{"formula": "La₀.₅Bi₀.₅ScO₃/LaScO₃ interface (substrate: LaScO₃(001))", "xc": "a dielectric-dependent hybrid + SOC", "remark": "this method failed a lab check: barrier for electrons", "barrier height for electrons going from La₀.₅Bi₀.₅ScO₃ to LaScO₃ [eV]": 1.572}
{"formula": "KNbO₃/Ca₀.₅Pb₀.₅Hf₀.₅Ti₀.₅O₃ interface (substrate: SrTiO₃(001))", "xc": "a dielectric-dependent hybrid + SOC", "remark": "this method failed a lab check: barrier for electrons", "barrier height for electrons going from KNbO₃ to Ca₀.₅Pb₀.₅Hf₀.₅Ti₀.₅O₃ [eV]": 1.435}
{"formula": "SrZrO3/Ba0.5Pb0.5TiO3 on PrScO3(001)", "xc": "a dielectric-dependent hybrid + SOC", "remark": "this method failed a lab check: barrier for electrons", "barrier height for electrons going from SrZrO₃ to Ba₀.₅Pb₀.₅TiO₃ [eV]": -2.003}
{"formula": "MgS/Al₀.₆₂₅Ga₀.₃₇₅As interface (substrate: Ge(110))", "xc": "HSE06 + SOC", "remark": "this method failed a lab check: barrier for electrons", "barrier height for electrons going from MgS to Al₀.₆₂₅Ga₀.₃₇₅As [eV]": -0.125}
{"formula": "In₀.₃₁₂₅Ga₀.₆₈₇₅As₀.₂₅Sb₀.₇₅/In₀.₂₅Al₀.₇₅As₀.₁₈₇₅Sb₀.₈₁₂₅ interface (substrate: GaSb(001))", "xc": "HSE06 + SOC", "barrier height for electrons going from In₀.₃₁₂₅Ga₀.₆₈₇₅As₀.₂₅Sb₀.₇₅ to In₀.₂₅Al₀.₇₅As₀.₁₈₇₅Sb₀.₈₁₂₅ [eV]": 0.823, "barrier height for holes going from In₀.₃₁₂₅Ga₀.₆₈₇₅As₀.₂₅Sb₀.₇₅ to In₀.₂₅Al₀.₇₅As₀.₁₈₇₅Sb₀.₈₁₂₅ [eV]": 0.280, "calculated E_g(In₀.₃₁₂₅Ga₀.₆₈₇₅As₀.₂₅Sb₀.₇₅) [eV]": 0.313, "calculated E_g(In₀.₂₅Al₀.₇₅As₀.₁₈₇₅Sb₀.₈₁₂₅) [eV]": 1.42}
{"formula": "Sr₀.₅Pb₀.₅ZrO₃/Sr₀.₅Pb₀.₅Zr₀.₅Ti₀.₅O₃ interface (substrate: BaSnO₃(001))", "xc": "a dielectric-dependent hybrid + SOC", "remark": "this method failed a lab check: barrier for electrons", "barrier height for electrons going from Sr₀.₅Pb₀.₅ZrO₃ to Sr₀.₅Pb₀.₅Zr₀.₅Ti₀.₅O₃ [eV]": -0.972}
{"formula": "Al₀.₆₂₅Ga₀.₃₇₅N/Al₀.₉₃₇₅Ga₀.₀₆₂₅N interface (substrate: GaN(0001))", "xc": "HSE06 + SOC", "barrier height for electrons going from Al₀.₆₂₅Ga₀.₃₇₅N to Al₀.₉₃₇₅Ga₀.₀₆₂₅N [eV]": 0.492, "calculated E_g(Al₀.₆₂₅Ga₀.₃₇₅N) [eV]": 4.310, "calculated E_g(Al₀.₉₃₇₅Ga₀.₀₆₂₅N) [eV]": 4.930}
{"formula": "GaAs/Al₀.₁₂₅Ga₀.₈₇₅As₀.₁₈₇₅P₀.₈₁₂₅ interface (substrate: GaAs(001))", "xc": "HSE06 + SOC", "barrier height for electrons going from GaAs to Al₀.₁₂₅Ga₀.₈₇₅As₀.₁₈₇₅P₀.₈₁₂₅ [eV]": 0.0823, "barrier height for holes going from GaAs to Al₀.₁₂₅Ga₀.₈₇₅As₀.₁₈₇₅P₀.₈₁₂₅ [eV]": 0.294, "calculated E_g(GaAs) [eV]": 1.30, "calculated E_g(Al₀.₁₂₅Ga₀.₈₇₅As₀.₁₈₇₅P₀.₈₁₂₅) [eV]": 1.68}